Calculated properties

Q: What does HSE give for TaHf2Cr4Mo (space group #47)?
A: The formation energy is 0.92 eV per atom.

Task: estimate the LDA result for Hf2C (space group #166) (remark: doubtful: it includes the strain energy of another functional's geometry).
Answer: formation energy -0.71 eV per atom

Task: estimate the r²SCAN result for Sr2SnZr3O9 (space group #123).
Answer: formation energy -3.24 eV per atom

Task: estimate the r²SCAN result for Rb2CaMgSb2 (space group P-4m2).
Answer: formation energy -0.86 eV per atom

Task: estimate the HSE result for MoCoAl2 (space group P4/mmm) (remark: not the ground state; doubtful).
Answer: formation energy -0.04 eV per atom

Q: What does r²SCAN+rVV10 give for ScIn2Se4 (space group R-3m)?
A: The formation energy is -1.03 eV per atom.

Task: estimate the r²SCAN result for Sc3Fe (space group #62).
Answer: formation energy 0.05 eV per atom

Q: What does GGA-PBEsol give for CaAg2Ga (space group #62)?
A: The formation energy is -0.34 eV per atom.

Task: estimate the GGA-PBEsol result for HfTaCrN3 (space group #12).
Answer: formation energy -1.16 eV per atom

Q: What does r²SCAN give for Li2BaP4 (space group #70)?
A: The formation energy is -0.79 eV per atom.

Task: estimate the r²SCAN+rVV10 result for CaMg3Br8 (space group #166).
Answer: formation energy -1.84 eV per atom

Task: estimate the r²SCAN result for w-boron arsenide.
Answer: formation energy -0.09 eV per atom

Task: estimate the r²SCAN+rVV10+SOC result for PbHgS2 (space group #12) (remark: doubtful: it includes the strain energy of another functional's geometry).
Answer: formation energy -0.37 eV per atom

Task: estimate the r²SCAN+D3(BJ) result for C6H6Se4 (space group #4).
Answer: formation energy 0.20 eV per atom

Task: estimate the r²SCAN+rVV10 result for Sn2O4Se (space group #8).
Answer: formation energy -1.62 eV per atom

Q: What does HSE06, corrected for spin-orbit coupling give for CsGdZnTe3 (space group Cmcm)?
A: The formation energy is -1.28 eV per atom.

Task: estimate the r²SCAN result for baddeleyite-type niobium oxynitride.
Answer: formation energy -1.99 eV per atom

Q: What does HSE06+D3(BJ) give for W2HfS2Se2Te2 (space group #156) (remark: doubtful: it includes the strain energy of another functional's geometry)?
A: The formation energy is -0.65 eV per atom.

Task: estimate the vdW-DF3-opt2 result for hP12-WB2 (space group P63/mmc).
Answer: formation energy -0.34 eV per atom

Task: estimate the r²SCAN+rVV10 result for Cs2CePr2Se6 (space group #12).
Answer: formation energy -1.96 eV per atom

Task: estimate the optB86b-vdW result for SiAs2Te4 (space group #166).
Answer: formation energy 0.04 eV per atom

Task: estimate the r²SCAN result for CaMg2Au4 (space group #71).
Answer: formation energy -0.63 eV per atom

Task: estimate the r²SCAN result for Mo5CrSi2 (space group #115).
Answer: formation energy -0.27 eV per atom

Task: estimate the LDA result for Ba2LuScAu2Te6 (space group #12) (remark: doubtful: it includes the strain energy of another functional's geometry).
Answer: formation energy -1.17 eV per atom